- 1T-zirconium disulfide: r²SCAN+rVV10 conventional cell volume (3 atoms) 68.55 Å³
- ScSi3Y (Fmmm, orthorhombic): r²SCAN unit cell volume 771.2 Å³, number of formula units Z 8
- face-centered tetragonal indium: rev-vdW-DF2 unit cell volume 53.65 Å³, number of atoms in the cell 2
- CoPt4 (I4/m, tetragonal): MACE-MPA-0 (machine-learned potential) volume of the conventional unit cell 149.0 Å³, number of formula units Z 2, volume per atom 14.90 Å³